Calculated properties

[DFT-r2SCAN] AgTeO3 (space group P21/m): molar heat capacity at constant volume at 50 K = 29.5 J/(mol K), molar heat capacity at constant volume at 100 K = 53.0 J/(mol K), molar heat capacity at constant volume at 200 K = 84.0 J/(mol K), molar heat capacity at constant volume at 298 K = 100.0 J/(mol K), molar heat capacity at constant volume at 600 K = 117.0 J/(mol K), molar heat capacity at constant volume at 1000 K = 122.0 J/(mol K)
[DFT-r2SCAN] intermetallic GdV6Sn6 (space group #191): molar heat capacity at constant volume at 50 K = 91 J/(mol K), molar heat capacity at constant volume at 100 K = 208 J/(mol K), molar heat capacity at constant volume at 200 K = 286 J/(mol K), molar heat capacity at constant volume at 298 K = 306 J/(mol K), molar heat capacity at constant volume at 600 K = 320 J/(mol K), molar heat capacity at constant volume at 1000 K = 322 J/(mol K)
[r2SCAN+rVV10] MgZnSe2 (magnesium zinc selenide) (space group #8): molar heat capacity at constant volume at 50 K = 30.8 J/(mol K), molar heat capacity at constant volume at 100 K = 60.8 J/(mol K), molar heat capacity at constant volume at 200 K = 85.6 J/(mol K), molar heat capacity at constant volume at 298 K = 92.8 J/(mol K), molar heat capacity at constant volume at 600 K = 98.0 J/(mol K), molar heat capacity at constant volume at 1000 K = 99.2 J/(mol K)
[DFT-r2SCAN] potassium stannate trihydrate (K2Sn(OH)6) (space group #148): molar heat capacity at constant volume at 50 K = 44 J/(mol K), molar heat capacity at constant volume at 100 K = 104 J/(mol K), molar heat capacity at constant volume at 200 K = 176 J/(mol K), molar heat capacity at constant volume at 298 K = 219 J/(mol K), molar heat capacity at constant volume at 600 K = 284 J/(mol K), molar heat capacity at constant volume at 1000 K = 316 J/(mol K)
[DFT-r2SCAN] rubidium hexafluoroplatinate(IV) (Rb2PtF6) (space group #164): molar heat capacity at constant volume at 50 K = 68.4 J/(mol K), molar heat capacity at constant volume at 100 K = 119.7 J/(mol K), molar heat capacity at constant volume at 200 K = 170.1 J/(mol K), molar heat capacity at constant volume at 298 K = 192.6 J/(mol K), molar heat capacity at constant volume at 600 K = 215.1 J/(mol K), molar heat capacity at constant volume at 1000 K = 220.5 J/(mol K)
[r2SCAN+rVV10] ferroelectric tin thiohypodiphosphate (Sn2P2S6): molar heat capacity at constant volume at 50 K = 73 J/(mol K), molar heat capacity at constant volume at 100 K = 134 J/(mol K), molar heat capacity at constant volume at 200 K = 191 J/(mol K), molar heat capacity at constant volume at 298 K = 217 J/(mol K), molar heat capacity at constant volume at 600 K = 240 J/(mol K), molar heat capacity at constant volume at 1000 K = 246 J/(mol K); vs observed: heat capacity = 240 J/(mol K) (298 K)
[DFT-r2SCAN] Ga3O3(PO4) (space group R3m): molar heat capacity at constant volume at 50 K = 26 J/(mol K), molar heat capacity at constant volume at 100 K = 74 J/(mol K), molar heat capacity at constant volume at 200 K = 144 J/(mol K), molar heat capacity at constant volume at 298 K = 187 J/(mol K), molar heat capacity at constant volume at 600 K = 242 J/(mol K), molar heat capacity at constant volume at 1000 K = 262 J/(mol K)
[DFT-r2SCAN] L12 TiZn3 (space group Pm-3m): molar heat capacity at constant volume at 50 K = 28.0 J/(mol K), molar heat capacity at constant volume at 100 K = 64.8 J/(mol K), molar heat capacity at constant volume at 200 K = 88.4 J/(mol K), molar heat capacity at constant volume at 298 K = 94.4 J/(mol K), molar heat capacity at constant volume at 600 K = 98.4 J/(mol K), molar heat capacity at constant volume at 1000 K = 99.2 J/(mol K)